With HSE06, we obtain for Ti4MnMoNi2 in P4/mmm, no. 123 a cell volume (Z = 1) of 110.8 Å³.